Simulation summary

[r2SCAN+U+rVV10 shifted to the HSE06 gap] RbKVCl6 in C2: refractive index in the long-wavelength limit = 1.75, high-frequency dielectric constant = 3.07, 589 nm refractive index = 1.84, birefringence in the long-wavelength limit = 0.033, Δn at 589 nm = 0.056, direct-transition absorption onset at α = 1 × 10⁴ cm⁻¹ = 2.67 eV
[r2SCAN+rVV10 shifted to the HSE06 gap] Na2LiAsBr6 in R3: refractive index in the long-wavelength limit = 2.05, high-frequency dielectric constant = 4.21, 589 nm refractive index = 2.16, birefringence in the long-wavelength limit = 0.023, Δn at 589 nm = 0.030, Abbe number = 12
[r2SCAN+rVV10 shifted to the HSE06 gap] C8H12N2O3 in P21: refractive index in the long-wavelength limit = 1.65, high-frequency dielectric constant = 2.72, 589 nm refractive index = 1.66, birefringence in the long-wavelength limit = 0.089, Δn at 589 nm = 0.093, Abbe number = 69
[r2SCAN shifted to the HSE06 gap] KTlCO3 in C2/c: refractive index in the long-wavelength limit = 1.81, high-frequency dielectric constant = 3.28, 589 nm refractive index = 1.85, birefringence in the long-wavelength limit = 0.166, Δn at 589 nm = 0.180, Abbe number = 29
[r2SCAN shifted to the HSE06 gap] LiAgPb2F6 in R-3: refractive index in the long-wavelength limit = 1.77, high-frequency dielectric constant = 3.12, 589 nm refractive index = 1.80, birefringence in the long-wavelength limit = 0.041, Δn at 589 nm = 0.046, Abbe number = 39
[r2SCAN+rVV10 shifted to the HSE06 gap] TlBrF2 in C2/m: refractive index in the long-wavelength limit = 1.93, high-frequency dielectric constant = 3.72, 589 nm refractive index = 2.03, birefringence in the long-wavelength limit = 0.381, Δn at 589 nm = 0.506, direct-transition absorption onset at α = 1 × 10⁴ cm⁻¹ = 2.73 eV
[r2SCAN+U+rVV10 shifted to the HSE06 gap] TiRuCl6 in P31m: refractive index in the long-wavelength limit = 2.21, high-frequency dielectric constant = 4.90, 589 nm refractive index = 2.47, birefringence in the long-wavelength limit = 0.513, Δn at 589 nm = 0.849, direct-transition absorption onset at α = 1 × 10⁴ cm⁻¹ = 2.35 eV
[r2SCAN shifted to the HSE06 gap] CsZn4As3 in P4/mmm: refractive index in the long-wavelength limit = 3.16, high-frequency dielectric constant = 9.98, 589 nm refractive index = 3.71, birefringence in the long-wavelength limit = 0.147, Δn at 589 nm = 0.260, direct-transition absorption onset at α = 1 × 10⁴ cm⁻¹ = 1.77 eV